First-principles data

Within r2SCAN+rVV10 with HSE06 band edges, a CuInO2 (01-12)/MgH2 (110) junction is found to have a band offset VBM(CuInO2) − VBM(MgH2) of 1.30 eV and a band offset CBM(CuInO2) − CBM(MgH2) of -1.89 eV.